Computed values

- BiCeFe2O6 (space group Pc): r2SCAN+U net moment 1.0 μB per formula unit
- Eu2F5Rb (space group I4/mcm): PBE net moment 14.0 μB per formula unit